First-principles data

r2SCAN predicts that BaPdGa₃ (space group #63) (remark: metallic, and in good metals electrons carry most of the heat) has a bulk over shear modulus of 1.82, a longitudinal sound speed of 4.07 km/s, a transverse sound speed of 2.29 km/s, a mean sound speed of 2.55 km/s, a Debye temperature of 272 K and a minimum lattice thermal conductivity of 0.62 W/(m K).
r2SCAN+rVV10 predicts that C₉H₁₅BN₈ (space group #2) has an elastic constant (C24) of 1.2 GPa, an elastic constant (C25) of 0.6 GPa, an elastic constant (C26) of -6.2 GPa, an elastic constant (C34) of 0.9 GPa, an elastic constant (C35) of 0.2 GPa and an elastic constant (C36) of -2.3 GPa.
rev-vdW-DF2 gives MoP2S2 (space group P3m1) a volume of 19.1 Å³ per atom.
r2SCAN predicts that Ba₂CaIr₃O₁₂ (space group #12) has a magnetisation of 0.23 T and a spin polarisation at Fermi level of 87 %.
PBEsol predicts that neutral In_Zr in Zr₄Au₃In (space group #123) (32-atom supercell) has a density of states within about 0.4 eV of the Fermi level of 0.883 states/eV per atom.
r2SCAN+rVV10 predicts that GdInI₆ (space group #5) has an energy above hull of 16 meV/atom, a cohesive energy of 3.04 eV/atom, a density of 5.20 g/cm³ and a formation energy with spin-orbit coupling of -1.075 eV/atom.
AM05 predicts that Bi₂S₂Te (space group #139) has a calculated band gap of 0.00 eV.
PET-MAD-S 1.6+D3(BJ) (machine-learned potential) gives Na₄RaP₂ (space group #166) (-3% strain along the [11̄00] axis, no transverse cell relaxation) a lowest optical phonon at the zone centre (negative if imaginary) of 43.39 cm⁻¹.
r2SCAN+SOC gives CaCuN (space group #63) a valence spin splitting of 0.00 meV, a valence spin splitting coefficient α of 0.00 eV Å, a conduction spin splitting of 0.00 meV and a conduction spin splitting coefficient α of 0.00 eV Å.
r2SCAN+D3(BJ)-ATM predicts that RhPd5 (space group P4/mmm) (-2% biaxial strain in the (100) plane) has a density of states within about 0.2 eV of the Fermi level of 1.820 states/eV per atom, an energy relative to the unstrained cell of 10.11 meV/atom and a mean in-plane stress, positive in tension of -5.457 GPa.
HSE06+SOC predicts that p-type transport in La₂AuP₂O (space group #12) has a highest power factor over relaxation time (300 K) of 5.6 ×10¹⁰ W/(m K² s), a highest power factor over relaxation time (600 K) of 14 ×10¹⁰ W/(m K² s) and a highest power factor over relaxation time (900 K) of 19 ×10¹⁰ W/(m K² s).
r2SCAN gives Zn₃WN₄ (space group #121) an electrons per atom (filled shells, Zn 3d) of 9.9, a band centre from the valence band top (filled shells, Zn 3d) of -5.50 eV, an electrons per atom (filled shells, W 5d) of 3.6, a band centre from the valence band top (filled shells, W 5d) of -3.86 eV, an electrons per atom (filled shells, N 2p) of 4.5 and a band centre from the valence band top (filled shells, N 2p) of -2.91 eV.
r2SCAN predicts that Pd₄Cu₅ (space group #71) has a calculated band gap of 0.00 eV.
r2SCAN gives RbK₂Zn₂F₇ (space group #139) a mean Bader charge (Rb) of 0.90 e, a mean Bader charge (K) of 0.89 e, a mean Bader charge (Zn) of 1.51 e and a mean Bader charge (F) of -0.81 e.
r2SCAN gives Sr2PdH6 (space group I4/mmm) an interband ε2 (0.5 eV) of 1.8, an interband ε2 (0.75 eV) of 4.0, an interband ε2 (1 eV) of 5.1, an interband ε2 (1.25 eV) of 3.6, an interband ε2 (1.5 eV) of 1.4 and an interband ε2 (2 eV) of 0.40.
r2SCAN+SOC gives mobile electrons in Ag₂CdGeTe₂Se₂ (space group #5) (remark: The undoped crystal's own electrons and holes change the coefficient by 10 μV/K or more up to 10¹⁸ per cm³ at 600 K and up to 10¹⁹ at 900 K, and the second set's often at heavier doping and lower temperature too. Those values hang on the gap, and on giving electrons and holes the same relaxation time. r2SCAN usually makes a gap too narrow. HSE06 gives these bands a gap of 0.67 eV) a highest power factor over relaxation time (300 K) of 3.5 ×10¹⁰ W/(m K² s), a highest power factor over relaxation time (600 K) of 11 ×10¹⁰ W/(m K² s) and a highest power factor over relaxation time (900 K) of 21 ×10¹⁰ W/(m K² s).